First-principles data

r2SCAN, with independent particles predicts that La2CuAu2 (C2/m) has a film extinction coefficient at 193 nm of 1.87 and a n_film(193 nm) of 1.42.

r2SCAN, with independent particles predicts that La₂Sc₂O₅ (No. 74) has a film extinction coefficient at 193 nm of 1.18, a n_film(193 nm) of 2.38 and a film thickness required to reach an optical density of 3 at 193 nm of 88 nm.